Simulation summary

[r2SCAN+rVV10] (121)-oriented CoBr2 surface (Pnnm): surface energy per unit area = 0.26 J/m2